r2SCAN+rVV10 gives a film of silver(001) on lead fluoride (111) an interfacial separation of 2.38 Å.

r2SCAN+rVV10 predicts that TiAl(101) on HfO2(100) (polar orthorhombic hafnia structure) has an interfacial separation of 1.43 Å.

r2SCAN+rVV10 predicts that V(110) on Mg-ended KMgF3(001) (cubic perovskite structure) has an interfacial separation of 2.35 Å.

r2SCAN+rVV10 gives a film of yttrium(0001) on Ti-ended Ti2AlN(0001) an interfacial separation of 2.76 Å.

r2SCAN+rVV10 gives RuAl(110) on V2C(111) (ζ-Fe2N structure) an interfacial separation of 1.55 Å.

r2SCAN+rVV10 gives monolayer SnO on TaN(100) (remark: the sheet didn't stay whole) an interfacial spacing of 2.73 Å, a contact work function of 3.10 eV and a shift of the vacuum level caused by the 2D overlayer of 0.801 eV.

r2SCAN+rVV10 gives Os(0001) on ReO3(110) (rhenium trioxide structure) an interfacial separation of 2.01 Å.

r2SCAN+rVV10 predicts that a film of aluminum(111) on W-ended tungsten carbide (0001) has an interfacial separation of 2.25 Å.

r2SCAN+rVV10 predicts that a film of CuAu(101) on β-gallia-type alumina(100) has an interfacial separation of 2.58 Å.

r2SCAN+rVV10 predicts that Pb(111) on LaScO3(010) (orthorhombic perovskite structure) has an interfacial separation of 2.14 Å.

r2SCAN+rVV10 predicts that Ag(001) on Sr-ended SrZrO3(010) (orthorhombic perovskite structure) has an interfacial separation of 2.64 Å.